Ti₂Rh₂Co₃Ni in Fmmm, No. 69; PBEsol+DMFT; Sommerfeld parameter γ: 34.312 mJ/(mol K²)
CuGeF₆ in P3, No. 143; PBEsol+DMFT; Sommerfeld parameter γ: 17.800 mJ/(mol K²)
(110)-oriented MgCo₃Al₂ surface in P4/mmm, No. 123, film thickness 8.1 Å; PBEsol+DMFT; Sommerfeld parameter γ: 41.544 mJ/(mol K²)
Ru₃Zn in Imm2, No. 44; PBEsol+DMFT; Sommerfeld parameter γ: 11.072 mJ/(mol K²)
Y2IrNiAl in Imm2; PBEsol+DMFT; Sommerfeld parameter γ: 9.790 mJ/(mol K²)
WVS3Se in P3m1, +0.5% biaxial strain in the (0001) plane; PBEsol+DMFT; Sommerfeld parameter γ: 12.792 mJ/(mol K²)
Sc₄ZrFe₅ in P4/mmm, No. 123, under an applied pressure of 6 GPa; PBEsol+DMFT; Sommerfeld parameter γ: 80.26 mJ/(mol K²)
TaRuN₂ in Pmm2, No. 25; PBEsol+DMFT; Sommerfeld parameter γ: 3.332 mJ/(mol K²)
Nb₅W₄ in I4/mmm, No. 139; PBEsol+DMFT; Sommerfeld parameter γ: 16.209 mJ/(mol K²)
TiCoNi2 in P4/mmm; PBEsol+DMFT; Sommerfeld parameter γ: 20.884 mJ/(mol K²)
Hf₃NbC₂Si₂ in P3m1, No. 156, +1.5% strain applied along the [11̄00] axis; PBEsol+DMFT; Sommerfeld parameter γ: 10.440 mJ/(mol K²)
CoAg₂Al₂ in Imm2, No. 44; PBEsol+DMFT; Sommerfeld parameter γ: 6.450 mJ/(mol K²)